Simulation summary

C22H8F14N2O4 [P-1] by r2SCAN+rVV10 => energy above the convex hull 204 meV atom⁻¹, E_coh 5.25 eV per atom, theoretical density 2.10 g/cc
triclinic Pu₃NiTl₂O₁₂ [P1̄, #2] by r2SCAN+U => energy above the convex hull 212 meV atom⁻¹, theoretical density 7.54 g/cc
monoclinic WCoYNaO₆ [P2₁, #4] by r2SCAN+U => energy above the convex hull 1 meV atom⁻¹, theoretical density 6.50 g/cc
orthorhombic Ag₂RaGeSe₄ [I222, #23] by r2SCAN+rVV10 => energy above the convex hull 0.0 meV atom⁻¹, E_coh 3.68 eV per atom, theoretical density 6.30 g/cc, formation enthalpy with spin-orbit coupling -0.814 eV per atom